intermetallic ScCrRh4Ga2 (P4/mmm, no. 123) | r2SCAN | bulk modulus B: 193 GPa
junction between In0.5625Al0.3125Ga0.125P and Ge, strained to Ge (110) | HSE06 + spin-orbit coupling | hole barrier from In0.5625Al0.3125Ga0.125P into Ge: -1.16 eV | calculated energy gap of In0.5625Al0.3125Ga0.125P: 2.11 eV | calculated energy gap of Ge: 0.716 eV
Hf5Ru4In (P4/mmm) | r2SCAN | σ_abs/V for a small spherical nanoparticle in water at λ = 400–700 nm: 11 μm²/μm³ | σ_abs/V for a small spherical nanoparticle in water at λ = 700–1350 nm: 3.9 μm²/μm³
silver magnesium indium sulfide (AgMg2InS4) (I-42m, no. 121) | r2SCAN | ordinary refractive index: 2.206 | refractive index nc (E ∥ c): 2.176
UNa2GeO6 (P4_2/m, no. 84) | r2SCAN | energy separation ΔE to the next valence band: 0.00 eV
CuLaSrTe2S (Cmcm, no. 63), free carriers (electrons) | HSE06 + spin-orbit coupling | Seebeck coefficient S at T = 600 K and doping concentration 1e+18 cm⁻³: -498 μV K⁻¹ | Seebeck coefficient S at T = 600 K and doping concentration 1e+19 cm⁻³: -303 μV K⁻¹ | Seebeck coefficient S at T = 600 K and doping concentration 1e+20 cm⁻³: -127 μV K⁻¹
Rb2Th2Se5 (Cmce) | r²SCAN+rVV10 | Rb 4p PDOS per atom integrated over occupied states: 6.0 | occupied Rb 4p band centre relative to the VBM: -10.68 eV | Th 6d PDOS per atom integrated over occupied states: 2.3 | Th 5f PDOS per atom integrated over occupied states: 0.6 | occupied Th 5f band centre relative to the VBM: -1.46 eV | Se 4p PDOS per atom integrated over occupied states: 4.7
CoSbO4 (I4_1md, no. 109) | r²SCAN+U | mass per unit volume: 6.27 g/cc
zirconium nitride (Zr2N) (Pnnm, no. 58) | rev-vdW-DF2 | density of states within about 0.2 eV of the Fermi energy: 0.517 states/eV per atom | total-energy difference E − E_P42/mnm: -0.02 meV/atom
intermetallic LaMgSnBi (Pmmm, no. 47) | r²SCAN+rVV10 | imaginary part of the interband dielectric function at 3 eV: 12 | imaginary part of the interband dielectric function at 5 eV: 6.6
intermetallic Pt6CdSn (P4/mmm, no. 123) | r2SCAN | avg. Bader vol. (Pt): 17.2 Å3 | avg. Bader vol. (Cd): 13.0 Å3 | avg. Bader vol. (Sn): 13.3 Å3
(NH4)2MnF6 (P63mc) | r²SCAN+U+rVV10 | formation enthalpy: -1.50 eV atom⁻¹
magnesium manganese sulfide (Mg3MnS4) (P-43m, no. 215) | r²SCAN + spin-orbit coupling | magnetocrystalline anisotropy constant: 0.025 MJ/m³ | anisotropy energy E_ani: 0.028 meV per magnetic atom
Zr0.67Ta0.33O2.165 glass | r²SCAN+rVV10 (remark: a learned potential made the glass) | minimum thermal conductivity κ_min at 300 K from the Cahill model: 0.97 W/m-K | Cahill-Pohl minimum thermal conductivity at high temperature: 1.1 W/m-K | compressional wave velocity: 5.25 km s⁻¹ | transverse sound velocity: 2.73 km s⁻¹
Hf0.36Si0.26Nb0.23Y0.15O2.04 glass | r²SCAN+rVV10 (remark: a learned potential made the glass) | minimum thermal conductivity κ_min at 300 K from the Cahill model: 0.90 W/m-K | Cahill-Pohl minimum thermal conductivity at high temperature: 0.99 W/m-K | compressional wave velocity: 4.75 km s⁻¹ | transverse sound velocity: 2.54 km s⁻¹
SnSi5C6 (P-4m2, no. 115) | PET-OMat-S (machine-learned potential) | bulk modulus B: 189 GPa
barium aluminum germanide (Ba2AlGe2) (Ibam, no. 72), (110) facet | r2SCAN | workfunction: 2.22 eV
ω-titanium(0001) surface, terminated by half a plane of Ti, with 2 Ti beneath | r2SCAN | surface energy per unit area: 2.48 J/m^2; vs experimental value: Ti (P63/mmc): mean surface energy 1.7 J/m²
CBTSe (Ama2, no. 40) | r²SCAN+rVV10 and r²SCAN | elastic constant C44: 19.2 GPa | elastic constant C55: 23.4 GPa | elastic constant C66: 21.9 GPa
scandium telluride (ScTe2) (Immm, no. 71), (100) facet, film thickness 11.7 Å | HSE06 (remark: doubtful: it includes the strain energy of another functional's geometry) | surface energy per unit area: 0.61 J/m^2
MgPdO3 (R3c) | r2SCAN | spontaneous polarization: 58.5 μC cm⁻² | ferroelectric switching barrier (upper bound): 139 meV/atom | upper limit on the depth of the polar energy well: 139 meV/atom | upper limit of the intrinsic coercive field: 58.3 MV/cm | total-energy difference E(nonpolar reference) − E(polar): 139 meV/atom
intermetallic Sr3Mg4In2 (C2/m, no. 12) | r2SCAN | volume per atom: 31.3 Å3/atom
intermetallic ScFeRh2 (Fm-3m, no. 225) | r2SCAN | bulk modulus B: 175 GPa
CdAs2PbO6 (R3) | r2SCAN | lowest ω_opt(Γ) (< 0 if imaginary): 57.57 1/cm